Computed values

At the r2SCAN level, NdIrSi3 (space group I4mm) shows a cell volume of 177.0 Å³ and a number of formula units Z of 2. According to r2SCAN, NiAu6 (space group C2/m) has a cell volume (14 atoms) of 235.2 Å³ and a volume per atom of 16.80 Å³.